{"formula": "lithium barium orthosilicate", "sg": "I4̄2m, no. 121", "case": "(100) biaxial strain, ε = +1%", "xc": "r2SCAN", "remark": "doubtful", "directional harmonic mean hole mass ⟨1/mh*⟩⁻¹ [m_0]": 1.271}
{"formula": "TmCs₃S₃", "sg": "C2/m, no. 12", "xc": "a model fitted to full electron-phonon transport (PBEsol, on bands fitted to HSE06's)", "optimal orientation-averaged p-type S²σ from a model fitted to full e-ph matrix elements [μW/(cm K²)]": 1.0}
{"formula": "Cs₂P₃", "sg": "Fmmm, no. 69", "xc": "r²SCAN+rVV10 shifted to the HSE06 gap", "calculated excess of the optical onset over the energy gap [eV]": 0.46, "absorption threshold for vertical transitions at α = 10 μm⁻¹ [eV]": 2.00, "optical absorption coefficient for vertical transitions at a wavelength of 589 nm [per μm]": 19, "limiting efficiency of a 0.5-micrometre-thick solar cell based on the direct absorption spectrum [%]": 19.1}
{"formula": "Pd₆VNb", "sg": "P6̄m2, no. 187", "xc": "r2SCAN", "calculated electronic band gap [eV]": 0.00}
{"formula": "UGdH₂I₄", "sg": "P6̄m2, no. 187", "case": "temp. 600 K", "xc": "r²SCAN+rVV10", "lattice thermal conductivity along the a axis [W/m-K]": 3.4, "lattice contribution to the b-axis thermal conductivity [W/m-K]": 3.4, "c-axis lattice thermal conductivity [W/m-K]": 0.38}
{"formula": "Pd₂ZrY", "sg": "Amm2, no. 38", "xc": "r2SCAN", "volume-specific absorption cross-section σ_abs/V of a small sphere in H₂O (400–700 nm) [μm²/μm³]": 19, "volume-specific absorption cross-section σ_abs/V of a small sphere in H₂O (700–1350 nm) [μm²/μm³]": 6.5}
{"formula": "PdZr₂Sb₃", "sg": "P4̄m2, no. 115", "xc": "PBEsol+DMFT", "largest long-lived d-shell local moment in the paramagnetic state [Bohr magnetons]": 0.013, "largest instantaneous d-shell magnetic moment [Bohr magnetons]": 0.752, "ratio of the quasiparticle effective mass to the band mass": 1.006}
{"formula": "C21H15BrN2S", "sg": "P-1", "xc": "r²SCAN+rVV10", "EFG Vzz (S) [×10²¹ V/m²]": 15.9, "EFG asymmetry (S)": 0.62, "unsigned quadrupole coupling constant (QCC) of S [MHz]": 26.7, "highest nuclear quadrupole resonance frequency of sulfur [MHz]": 14.2, "EFG Vzz (Br) [×10²¹ V/m²]": 80.5, "EFG asymmetry (Br)": 0.02}
{"formula": "amorphous Hf82Ta18 oxide", "xc": "r²SCAN+rVV10", "remark": "a learned potential made the glass; this method failed its lab check; its conductivities tend to be low", "Allen–Feldman thermal conductivity κAF at T = 100 K [W/m-K]": 0.395, "Allen–Feldman thermal conductivity κAF at T = 150 K [W/m-K]": 0.546, "Allen–Feldman thermal conductivity κAF at T = 200 K [W/m-K]": 0.664, "Allen–Feldman thermal conductivity κAF at T = 250 K [W/m-K]": 0.751, "Allen–Feldman thermal conductivity κAF at T = 400 K [W/m-K]": 0.896, "Allen–Feldman thermal conductivity κAF at T = 500 K [W/m-K]": 0.942}
{"formula": "γ′-Cu₃Al(100) on a fcc Rh(110) substrate", "xc": "r²SCAN+rVV10", "work per unit area to separate the interface into two free surfaces [J/m2]": 3.99, "smallest cross-interface atomic separation [Å]": 2.35, "work function difference (Cu₃Al minus Rh) [eV]": 0.40}
{"formula": "(100) In₂Sr₅P₆ surface", "sg": "Pbam, no. 55", "case": "outermost layer Sr, subsurface P and P, from the bulk band edges", "xc": "HSE06", "surface IP [eV]": 3.96}
{"formula": "MgSiAsP", "sg": "I212121", "case": "C on As's site, in the growth that favours it most", "xc": "r²SCAN with HSE06 band edges", "remark": "further charges may be stable", "formation energy with the Fermi level at midgap [eV]": 2.23}